First-principles data

Task: estimate the GGA-PBE result for CdHgZnSe3 in P3m1.
Answer: conventional cell volume 168.1 Å³ and number of atoms in the cell 6